(100) tetragonal Cs₂PtF₄Cl₂ surface [I4/mmm], 7.0 Å thick
functional: DFT (r2SCAN)
surface ionization potential (IP): 7.1 eV

(100) tetragonal rubidium sodium oxide RbNaO surface [P4/nmm], 6.1 Å thick
functional: BLYP+D3(BJ)
surface ionization potential (IP): 1.9 eV

nickel oxide NiO₂, free-standing 2D crystal, two monolayers in the same orientation, oxygen above nickel
functional: r2SCAN+D3(BJ)
ionization potential (IP): 8.6 eV

(100) cubic tin vanadium sulfide SnV₄S₈ surface [F4̄3m], terminated by 2 S over 2 S and 2 V, from the bulk band edges
functional: hybrid DFT (HSE06)
surface ionization potential (IP): 6.1 eV

(0001) hexagonal barium calcium arsenide BaCaAs₂ surface [P6̄m2], terminated by half a layer of Ba over As, from the bulk band edges
functional: r2SCAN+rVV10
remark: The ionisation energy lies outside the usual range, so it may be wrong
surface ionization potential (IP): 1.4 eV

(011̄8) tetradymite-type Sb₂Te₂Se surface, terminated by Te over Sb, from the bulk band edges
functional: hybrid DFT (HSE06)
surface ionization potential (IP): 4.6 eV

(101̄1) beta-LaSc₃(BO₃)₄ surface [R32], terminated by O over O and Sc, from the bulk band edges
functional: DFT (r2SCAN)
surface ionization potential (IP): 7.0 eV

(100) tetragonal barium strontium tin oxide Ba₄SrSn₅O₁₅ surface [P4/mmm], terminated by Ba₄SrO₅ over Sn₅O₁₀, from the bulk band edges
functional: hybrid DFT (HSE06)
surface ionization potential (IP): 4.8 eV

(100) beta-CoSO₄ surface, terminated by O over S and 3 O, from the bulk band edges
functional: r2SCAN+U
surface ionization potential (IP): 9.7 eV

Be2GaF7 [R-3], (01-12) surface
functional: DFT (r2SCAN)
surface ionization potential (IP): 10.2 eV

(112̄0) trigonal francium potassium hydride FrK₂H₃ surface [P3̄m1], 8.3 Å thick
functional: DFT (r2SCAN)
surface ionization potential (IP): 3.4 eV

PbTi3O7 [P21/m], (100) surface
functional: DFT (r2SCAN)
surface ionization potential (IP): 5.7 eV